Calculated properties

crystal; space group; method; unit cell volume [Å³]; number of atoms in the cell
NiIn2O5; C2/m; r2SCAN+U; 368.0; 32